Calculated properties

According to r²SCAN, orthorhombic ZrVP (Pnma) has a Tc (μ* = 0.10) of 0.23 K and a Tc (μ* = 0.16) of 0.00 K.
At the r2SCAN+U shifted to the HSE06 gap level, monoclinic bismuth manganite (P2₁/c) shows a refractive index extrapolated to infinite wavelength of 2.76, an ion-clamped dielectric constant of 7.61, an index of refraction at 589 nm of 2.99, a static electronic birefringence of 0.070, a birefringence (λ = 589 nm) of 0.259 and an optical absorption edge at 1 μm⁻¹ (direct transitions only) of 1.67 eV.